Computed values

Formula  Space group  Theory  Remark  Net magnetic moment [μB per formula unit]
Ba16GaAl31O64  #1  r2SCAN meta-GGA  -  0.00
Gd9Ti6NbO28  #6  r2SCAN meta-GGA  the magnetic order is undecided  7.00
Mn4Pd8MgZnBi2  #12  r2SCAN meta-GGA  another spin order may be lower  18.28
Pb2Bi4Sb2Te11  #160  r2SCAN meta-GGA  -  0.00